Computed values

ordered ZnSe₀.₇₅S₀.₂₅ (R3m) was studied in r²SCAN (remark: signs depend on the cell's orientation), where its piezoelectric stress coefficient (e15) equals -0.01 C/m², its piezoelectric stress coefficient (e22) equals 0.02 C/m², its piezoelectric stress coefficient (e31) equals -0.01 C/m² and its piezoelectric stress coefficient (e33) equals 0.05 C/m².
Li₃Tl₃MgCl₈ (R3̄m) was studied in r2SCAN+rVV10, where its calculated band gap equals 2.34 eV.
Within HSE06, SrGa₁₂O₁₉ (P6₃mc) is found to have a calculated least direct gap of 3.98 eV and a calculated band gap with spin-orbit coupling of 3.98 eV.
Within r²SCAN, a W_Si center (next to 6 Co and 3 Ti) in TiCoSi (P31m) (1-in-9 replacement) is found to have a substitution energy of 3.30 eV.
Sr4Zn2GaSi5 (P-6m2) was studied in r²SCAN, where its mean Bader basin volume (Sr) equals 19.8 Å³, its mean Bader basin volume (Zn) equals 21.0 Å³, its mean Bader basin volume (Ga) equals 24.3 Å³ and its mean Bader basin volume (Si) equals 27.6 Å³.
Within r2SCAN+rVV10 with HSE06 band edges, a Mg_Tb center in Cs₃Tb₂DyS₆ (C2/m) (defect formation energy minimized over growth conditions) is found to have a formation energy with Fermi level at valence band top (charge +1) of 0.99 eV, a formation energy with Fermi level at valence band top (charge 0) of 1.53 eV and a formation energy with Fermi level at valence band top (charge -1) of 2.18 eV.
amorphous Ta₀.₈₅W₀.₁₅Ox was studied in r2SCAN+rVV10 (remark: a learned potential made the glass), where its mean Born charge (O) equals -2.45 e, its mean Born charge (Ta) equals 6.36 e and its mean Born charge (W) equals 5.87 e.
La₈Ir₅Pd (I4̄) was studied in r²SCAN, where its resistivity times mean free path along worst axis equals 31.1 ×10⁻¹⁶ Ω m².
Within r2SCAN, at 300 K with vibrations, TiVGaC (P6₃mc) is found to have a volume at 300 K with vibrations by r2SCAN of 12.71 Å³ per atom.
Y₃Si₄ (Cmcm) was studied in r²SCAN, where its elastic constant (C11) equals 140 GPa, its elastic constant (C12) equals 50.5 GPa, its elastic constant (C13) equals 46.7 GPa, its elastic constant (C22) equals 178 GPa, its elastic constant (C23) equals 33.1 GPa and its elastic constant (C33) equals 140 GPa.
C₁₅H₁₀ClNOS₂ (P1̄) was studied in r2SCAN+rVV10 shifted to the HSE06 gap, where its refractive index at 589 nm (at 22° from b) equals 1.72, its refractive index at 589 nm (at 24° from c) equals 2.09 and its refractive index at 589 nm (at 12° from a) equals 2.18.
Ca₂CuGa₇ (P4mm) was studied in r²SCAN, where its field gradient Vzz (Cu) equals -3.47 ×10²¹ V/m², its field gradient's asymmetry (Cu) equals 0.00, its quadrupole coupling size (Cu) equals 18.4 MHz and its highest NQR line (Cu) equals 9.22 MHz.
Within PBE0, CsSbS₂ (P2₁/c) (using the r2SCAN-rVV10 relaxed structure) is found to have a calculated band gap of 3.29 eV.
RuWO₄ (Cmmm) (SL with (m, n) = (1, 1)) was studied in LDA (remark: doubtful: it includes the strain energy of another functional's geometry), where its formation energy equals -1.90 eV per atom.
FePd₂Pt₉ (P4/mmm) was studied in r²SCAN, where its elastic constant (C11) equals 319 GPa, its elastic constant (C12) equals 216 GPa, its elastic constant (C13) equals 209 GPa, its elastic constant (C33) equals 325 GPa, its elastic constant (C44) equals 92.7 GPa and its elastic constant (C66) equals 111 GPa.
Within r²SCAN, ScZn₂Ge₃ (P6/mmm) is found to have a formation energy of -0.04 eV per atom.
Within r²SCAN, ordered Li₃HfZr₂.₅Ti₀.₅Ni₄In₃Pb (Cm) (temperature: 300) is found to have a lattice thermal conductivity along c at 300 K by the Boltzmann equation in r2SCAN of 3.59 W/(m K).
Ca2YMgSe4 (P2/m) was studied in r²SCAN, where its electrons per atom (filled shells, Y 4d) equals 2.1, its electrons per atom (filled shells, Se 4p) equals 5.2 and its band centre from the Fermi level (filled shells, Se 4p) equals -4.82 eV.
Within r²SCAN, RbTa(PO₄)₂ (C2/m) is found to have an electron effective mass of 1.60 electron masses.
Within r2SCAN+U, MnTa₂O₆ (Pbcn) is found to have a rms displacement at 298 K (Mn, a) of 0.078 Å, a rms displacement at 298 K (Mn, b) of 0.082 Å, a rms displacement at 298 K (Mn, c) of 0.076 Å, a rms displacement at 298 K (Ta, a) of 0.060 Å, a rms displacement at 298 K (Ta, b) of 0.061 Å and a rms displacement at 298 K (Ta, c) of 0.056 Å.
Within r²SCAN, Nb3B2 (P4/mbm) is found to have a phonon-limited resistivity at 300 K along the best direction in r2SCAN, with any correction for spin-orbit coupling of 6.50 μΩ cm.
Within r²SCAN, HgInPTe (R3m) is found to have a lattice constant a of 4.345 Å, a lattice constant c of 22.08 Å, a density of 6.540 g/cm³, a mean distance to the nearest neighbour of 2.602 Å, a shortest distance from P to its first shell of neighbours of 2.483 Å and a longest distance from P to its first shell of neighbours of 2.610 Å.
Within r2SCAN+rVV10, Fr₂ReCl₆ (Fm3̄m) is found to have a mean Bader charge (Fr) of 0.89 e, a mean Bader charge (Re) of 1.82 e and a mean Bader charge (Cl) of -0.60 e.
Rb₂Mo₃O₁₀ (C2/c) was studied in r²SCAN, where its elastic constant (C44) equals 8.0 GPa, its elastic constant (C55) equals 20.1 GPa, its elastic constant (C66) equals 7.2 GPa, its elastic constant (C15) equals -3.0 GPa, its elastic constant (C25) equals -3.4 GPa and its elastic constant (C35) equals -2.6 GPa.
ScN (001) (rock salt type) with a Zn (0001) overlayer was studied in r2SCAN+rVV10, where its spacing equals 2.55 Å.
Within r²SCAN, In₁₅SnO₂₄ (R3̄) is found to have a bulk modulus of 166 GPa.
Within r2SCAN+rVV10, amorphous Si₀.₆₄Mg₀.₃₆O₁.₆₄ (remark: a learned potential made the glass) is found to have a density of 2.579 g/cm³, a Young's modulus of 82.231 GPa, a mean coordination of the cations of 4.240, a mean bond length of 1.784 Å and a formation energy of -2.967 eV/atom.
the (103) Ti₃ON surface (Imm2) was studied in r²SCAN, where its surface energy equals 1.60 J/m².
A nearest-neighbor Mg_Si–Mg_Si pair in α-quartz SiO₂ was studied in HSE06 (remark: Mg_Si–Mg_Si(-4) may not be converged; Mg_Si–Mg_Si can rearrange into a lower defect), where its net spin moment (charge -4) equals 0 μB.
Within r²SCAN, RhSbO₄ (P2₁/c) is found to have a formation energy of -1.30 eV per atom.
SmFeSb3 (Pbcm) was studied in r²SCAN, where its resistivity times mean free path along worst axis equals 339 ×10⁻¹⁶ Ω m².
Within r2SCAN+rVV10, Cu(111) on HfGeO4(001) (scheelite structure) (remark: this method failed a lab check: a work of adhesion's change between two substrates) is found to have a work of separation of 0.730 J/m², a work of adhesion (at most twice the metal's surface energy) of 0.729 J/m² and a contact angle of 127 degrees.